Calculated properties

With r2SCAN+rVV10, we obtain for C₁₂H₁₆AgBF₄N₄O₂ (No. 81) a Pugh ratio (K/G) of 2.69, a vl of 3.56 km s⁻¹, a transverse acoustic velocity of 1.78 km s⁻¹, a mean acoustic wave velocity of 1.99 km s⁻¹, a characteristic Debye temperature Θ of 274 K and a κ_min of 0.85 W/(m K).
With r2SCAN meta-GGA, we obtain for a complex of a S atom occupying an O lattice site and a Ca atom occupying a Hf lattice site (S_O–Ca_Hf) in monoclinic hafnium oxide (No. 14) (remark: the host may rearrange around Ca_Hf–S_O(+6); Ca_Hf–S_O(+6) may not be converged; the host may rearrange around Ca_Hf(0); the host may rearrange around S_O(+6); S_O(+6) may not be converged) an association energy (Ca_Hf× + S_O•••••• -> (Ca_Hf-S_O)••••••, > 0 is attractive) of 1.81 eV.
With HSE06 hybrid DFT, we obtain for a H interstitial defect (Hᵢ) in ZrP₂S₆ (No. 84) an ε(+/-) − Ev of 1.86 eV and an Ec − ε(+/-) of 0.64 eV.
Calculations on SrMnO₂I (No. 63) with r2SCAN+U (remark: without LO-TO splitting) yield an ω_max(Γ) of 635 cm⁻¹.
With DFT-LDA, we obtain for Rh₂VSn (No. 139) a formation energy from the elements of -0.41 eV/atom.
With HSE06 hybrid DFT, we obtain for CaLa2NbO6 (R-3) a size of the largest magnetic moment inside any niobium atomic sphere of 0.41 μB.
With r2SCANh, we obtain for NaV₃O₇ (No. 1) a total magnetic moment per atom of 0.00 Bohr magnetons per atom.
With r2SCAN+rVV10, we obtain for RaRuCl6 (C2/c) a formation energy from the elements of -1.63 eV/atom.
With r2SCAN meta-GGA, we obtain for Sr₃(SeO₃)₂Cl₂ (No. 5) a cell volume per atom of 18.8 Å³/atom.
Calculations on Mg₃VCl₈ (No. 166) with HSE06 hybrid DFT yield a computed electronic band gap of 4.50 eV.
Calculations on Cs2CaYbAs2 (P-4m2) with r2SCAN+rVV10 yield a n(Cs 5p) per atom summed over filled states of 5.9, a Cs 5p-band center vs. EF (occupied states) of -11.12 eV, a n(Yb 5d) per atom summed over filled states of 1.6, a n(Yb 4f) per atom summed over filled states of 13.9 and a n(As 4s) per atom summed over filled states of 1.6.
Calculations on KTlB₂Br₈ (No. 148) with r2SCAN+rVV10 yield an electron DOS effective mass of 4.8 m0, an effective density of states at the conduction band edge at 300 K of 2.7e+20 cm⁻³, an energy separation to the next conduction band of 0.16 eV, an effective mass of holes of 5.4 m0, a mh* (DOS) of 9.6 m0 and a NV (300 K) of 7.5e+20 cm⁻³.
With r2SCAN meta-GGA, we obtain for Ca₉Sn₃O₂ (No. 164) a n(Sn 5s) per atom summed over filled states of 1.7, a VBM-referenced center of mass of the occupied Sn 5s partial DOS of -6.98 eV, a n(Sn 5p) per atom summed over filled states of 4.5, a VBM-referenced center of mass of the occupied Sn 5p partial DOS of -1.53 eV, a n(O 2p) per atom summed over filled states of 5.4 and a VBM-referenced center of mass of the occupied O 2p partial DOS of -5.02 eV.
Calculations on TiNbPd₄ (No. 12) with r2SCAN+SOC yield a DOS within ~0.2 eV of EF of 0.706 states/eV per atom.
With r2SCAN meta-GGA, we obtain for RhCu₂Zn₃ (No. 65) a product of resistivity and electron mean free path along the least favourable axis of 13.6 ×10⁻¹⁶ Ω m².
With r2SCAN+rVV10, we obtain for SrTmAgSe₃ (No. 11) an Ag-site Vzz of 3.36 ×10²¹ V/m², a silver electric field gradient (EFG) asymmetry parameter of 0.03, a Sr-site Vzz of -1.81 ×10²¹ V/m², a strontium electric field gradient (EFG) asymmetry parameter of 0.91, a Sr quadrupolar coupling magnitude of 13.3 MHz and a highest ν_NQR(Sr) of 2.07 MHz.
With r2SCAN with HSE06 band edges, we obtain for interstitial O in TiO2(B) (C2/m) a zero-phonon line (ZPL) for electron capture at q = +1 of 2.76 eV, a Franck–Condon shift for electron capture at charge +1 of 1.61 eV, a peak photon energy emitted if electron capture by the +1 charge state is radiative of 1.15 eV and an emission FWHM at 300 K for electron capture in charge state +1 of 0.84 eV.
Calculations on Co₂Sn₃ (No. 167) with r2SCAN meta-GGA yield a magnetic Curie temperature of 241 K, a T_MFA of 282 K and a Curie–Weiss θ of 282 K.
Calculations on the (001) surface of LiScSi₂O₆ pyroxene (No. 15) (film thickness 5.0 Å) with r2SCAN+D3(BJ) yield a computed lowest direct band-gap energy E_dir of 3.677 eV.
Calculations on antisite Nb on the Mo sublattice (Nb_Mo) in Nb₂MoO₈ (No. 1) with r2SCAN with HSE06 band edges yield an unpaired electron number in the q = +2 state of 1, an unpaired electron number in the q = +1 state of 0.00 and an unpaired electron number in the q = -1 state of 0.00.
Calculations on Sc6RuTe2 (P-62m) (-2.25% uniaxial strain along [1-100], other dimensions held) with DFT (PBEsol) (remark: doubtful: the cells may differ in a second way, such as a distortion that only some of them made, so their differences needn't come from the stated change) yield a DOS within ~0.2 eV of EF of 0.994 states/eV per atom.
Calculations on PrIrP (I41md) with r2SCAN meta-GGA yield a real permittivity ε′ at 633 nm of 3.6 and an imaginary part of the dielectric function at 633 nm of 17.
With r2SCAN meta-GGA, we obtain for Li3Pu2Rh4 (P-3m1) a computed electronic band gap of 0.00 eV.
With r2SCAN + SOC, we obtain for Mg₃ZnO₄ (No. 166) a spin splitting ΔEVB of 0.00 meV, a valence-band spin-splitting coefficient α of 0.00 eV Å, a conduction band spin-splitting energy of 0.00 meV and a spin-splitting coefficient α for conduction electrons of 0.00 eV Å.